Calculated properties

Task: estimate the r²SCAN+rVV10 result for orthorhombic CsLaTe₂ (space group Pmmn).
Answer: conventional cell volume (Z = 2) 341.1 Å³

Q: What does r2SCAN meta-GGA give for Zr2Si (space group I4/mcm)?
A: The conventional cell volume is 232.8 Å³ and the number of atoms in the cell is 12.

Task: estimate the r2SCAN meta-GGA result for cubic AgScF₆ (space group Fm3̄m).
Answer: conventional cell volume 536.6 Å³ and number of formula units Z 4

Q: What does r2SCAN meta-GGA give for tetragonal Y₂Fe₃CoSi₄ (space group P4̄m2)?
A: The conventional cell volume is 151.3 Å³ and the number of atoms in the cell is 10.

Task: estimate the MACE-MPA-0 (machine-learned potential) result for tetragonal InS (space group P4₁2₁2).
Answer: volume of the conventional unit cell (Z = 8) 533.6 Å³ and volume per atom 33.35 Å³

Q: What does r²SCAN+rVV10 give for C28H38Br2Cu2N2P2PtS2 (space group P-1)?
A: The unit cell volume (77 atoms) is 832.4 Å³.

Task: estimate the HSE06 hybrid DFT result for monoclinic BaHfP₂O₈ (space group C2/m).
Answer: volume of the unit cell (Z = 2) 362.3 Å³

Task: estimate the GGA-PBE result for hexagonal BaZrTe₃ (space group P6₃/mmc).
Answer: volume of the unit cell (Z = 2) 349.5 Å³